{"formula": "Pt2V8O15", "sg": "C2/c, No. 15", "case": "(10-1) surface", "xc": "r2SCAN meta-GGA", "E_surf [J/m^2]": 0.79}
{"formula": "Ir2Si(001) covered by Nb2B3(010)", "xc": "r2SCAN+rVV10", "work of separation (WoS) [J/m^2]": 4.84, "minimum distance across the interface d_min [Å]": 2.26, "work function difference (Nb2B3 minus Ir2Si) [eV]": -1.02}
{"formula": "Hf5Ru4Cu", "sg": "P4/mmm, No. 123", "case": "Mössbauer hyperfine parameters of 99Ru", "xc": "r2SCAN meta-GGA", "site-averaged isomer shift δIS (rel. to Ru metal) [mm/s]": -0.06}
{"formula": "PtPd", "sg": "P63/mmc, No. 194", "case": "keeping the PtAu lattice", "xc": "PBEsol+DMFT", "largest paramagnetic-state d-shell local moment at long times [μ_B]": 0.123, "highest instantaneous on-site magnetic moment of the d electrons [μ_B]": 0.748, "quasiparticle mass renormalisation": 1.117}
{"formula": "MgRuNi2C", "sg": "P4/mmm, No. 123", "xc": "r2SCAN meta-GGA", "DOS within ~0.2 eV of EF [states/eV per atom]": 0.252, "polycrystalline shear modulus in the Voigt-Reuss-Hill approximation [GPa]": 103.3, "E_Hill [GPa]": 265.5, "C11 [GPa]": 348.3, "C12 [GPa]": 118.7, "C13 [GPa]": 111.4}
{"formula": "MgPd6Te2", "sg": "P-62m, No. 189", "xc": "r2SCAN meta-GGA", "formation energy from the elements [eV atom⁻¹]": -0.36}
{"formula": "WRuCoPt", "sg": "Pmmm", "case": "on the lattice of WRuCoNi", "xc": "r2SCAN meta-GGA", "DOS within ~0.2 eV of EF [states/eV per atom]": 0.464, "mean Fermi speed [10⁵ m/s]": 4.413, "near-EF spin polarization [%]": 6.80, "largest atomic spin magnetic moment [μ_B]": 1.023}
{"formula": "Pb2VO(AsO4)2", "sg": "P21/c", "xc": "HSE06 hybrid DFT", "theoretical electronic band gap [eV]": 2.73}
{"formula": "Sc substituting for Ni at the NiSi(010)/Si(001) interface", "case": "areal density 1.69 × 10¹⁴ cm⁻²", "xc": "HSE06 hybrid DFT", "remark": "another sort of site lies lower; a lone dopant may differ; an idealized interface; the same calculation in r2SCAN failed its lab check", "Schottky barrier height for electrons [eV]": 0.50, "hole Schottky barrier height [eV]": 0.65}
{"formula": "Pb2CdO2Cl2", "sg": "C2/m, No. 12", "case": "CB electrons", "xc": "r2SCAN with spin–orbit coupling", "max. power factor/τ (T = 300 K) [×10¹⁰ W/(m K² s)]": 6.7, "max. power factor/τ (T = 600 K) [×10¹⁰ W/(m K² s)]": 16, "max. power factor/τ (T = 900 K) [×10¹⁰ W/(m K² s)]": 25}
{"formula": "ordered BeSiAs0.5P1.5", "sg": "C2, No. 5", "xc": "an estimate of the branch point (r2SCAN)", "charge neutrality level above the VBM [eV]": 0.36}
{"formula": "Ni4MnFe3", "sg": "I4/mmm, No. 139", "xc": "HSE06 hybrid DFT", "net magnetization [μ_B/atom]": 1.89}
{"formula": "FePt(101) covered by WSi2(110)", "xc": "r2SCAN+rVV10", "work of separation (WoS) [J/m^2]": 4.15, "minimum distance across the interface d_min [Å]": 2.50, "work function difference (WSi2 minus FePt) [eV]": -0.48}
{"formula": "Ga3Sn4", "sg": "C2/m, No. 12", "xc": "r2SCAN meta-GGA", "remark": "metallic, and in good metals electrons carry most of the heat", "B/G": 2.71, "vl [km s⁻¹]": 3.50, "transverse wave speed cT [km s⁻¹]": 1.74, "average sound velocity [km s⁻¹]": 1.95, "Debye temperature θD [K]": 201, "κL,min [W/(m·K)]": 0.47}
{"formula": "Mg6ZrO8", "sg": "Fm-3m, No. 225", "case": "Zr_Mg defect, optimal growth conditions for forming the defect", "xc": "r2SCAN with HSE06 band edges", "remark": "The perfect crystal gains by a distortion that a defect or a carrier set off in another calculation, so it is probably unstable at 0 K, and these numbers are for the undistorted form", "formation energy at the VBM for charge state +2 [eV]": -7.34, "formation energy at the VBM for charge state +1 [eV]": -2.83, "formation energy at the VBM for charge state 0 [eV]": 2.08, "formation energy at the VBM for charge state -1 [eV]": 7.50, "formation energy at the VBM for charge state -2 [eV]": 13.66, "formation energy at the VBM for charge state -3 [eV]": 20.86}
{"formula": "BaIn2(P2O7)2", "sg": "C2/c", "xc": "r2SCAN meta-GGA", "Ba root mean square displacement (1D RMSD) at 0 K [Å]": 0.046, "In root mean square displacement (1D RMSD) at 0 K [Å]": 0.034, "P root mean square displacement (1D RMSD) at 0 K [Å]": 0.041, "O root mean square displacement (1D RMSD) at 0 K [Å]": 0.060}
{"formula": "Sc4In3Sn", "sg": "Pmm2", "xc": "r2SCAN meta-GGA", "EFG tensor eigenvalue Vzz for Sn [×10²¹ V/m²]": -8.12, "asymmetry parameter of the electric field gradient at Sn": 0.23}
{"formula": "Mg2Ni3Al", "sg": "R-3m, No. 166", "xc": "r2SCAN meta-GGA", "unscreened intraband plasma energy [eV]": 3.96, "unscreened plasma energy (minimum over polarisation directions) [eV]": 3.35, "energy of the lowest plasmon mode [eV]": 15.46, "plasmonic figure of merit −ε′/ε″ at 633 nm": 0.59, "fraction of incident sunlight absorbed by an opaque specimen [%]": 35, "visible transmittance T_vis at a film thickness of 10 nm [%]": 31}
{"formula": "ordered Ga0.6In0.4Bi", "sg": "I-4m2, No. 119", "case": "under biaxial strain of +2.4% in the (100) plane, other dimensions fixed", "xc": "DFT-LDA", "theoretical electronic band gap [eV]": 0.00}
{"formula": "GdNiAl", "sg": "P-62m, No. 189", "xc": "r2SCAN meta-GGA", "DOS within ~0.4 eV of EF [states/eV per atom]": 0.673, "near-EF spin polarization [%]": 3.53, "largest atomic spin magnetic moment [μ_B]": 6.891}
{"formula": "Sc4Hf3ZrN8", "sg": "R-3m", "xc": "r2SCAN meta-GGA", "visible transmittance T_vis at a film thickness of 10 nm [%]": 90, "hyperbolic spectral bandwidth Δ(ħω) [eV]": 0.00, "avg. Im ε_inter for λ from 800 to 2500 nm": 1.3}
{"formula": "LiAuF4", "sg": "C2/c, No. 15", "case": "for T = 300 K", "xc": "r2SCAN meta-GGA", "median phonon MFP for thermal transport [nm]": 13, "median phonon group velocity (heat-carrying modes) [km s⁻¹]": 1.7, "median relaxation time of heat-carrying phonons [ps]": 7.1}
{"formula": "SrSn2O3", "sg": "Pcca, No. 54", "case": "CB electrons", "xc": "HSE06 with spin–orbit coupling", "max. power factor/τ (T = 300 K) [×10¹⁰ W/(m K² s)]": 10, "max. power factor/τ (T = 600 K) [×10¹⁰ W/(m K² s)]": 24, "max. power factor/τ (T = 900 K) [×10¹⁰ W/(m K² s)]": 35}
{"formula": "AlN(11-20) covered by SiO2(101) [P41212], lattice match 2", "xc": "r2SCAN+rVV10", "minimum distance across the interface d_min [Å]": 1.69}